First-principles data

Task: estimate the r2SCAN+rVV10 result for triclinic LiI·2H2O in P-1.
Answer: calculated Eg 4.38 eV

Q: What does r²SCAN give for Na in Im-3m?
A: The ν_iso is 0.318, the elastic stiffness coefficient c11 is 9.4 GPa, the elastic stiffness coefficient c33 is 9.4 GPa and the elastic stiffness coefficient c44 is 6.5 GPa.
Experimentally, it has a Poisson's ratio of 0.34, a C11 of 7.32 GPa (single crystal, 298 K) and a C44 of 4.2 GPa (cubic, single crystal, 298 K, adiabatic).